copper(II) molybdate-III [P-1] / Boltzmann equation in the hybrid HSE06 / HSE06 coherence fraction κC/(κP + κC) at 300 K: 7.00 % / mean phonon Γ/ω (HSE06, 300 K): 2.2 %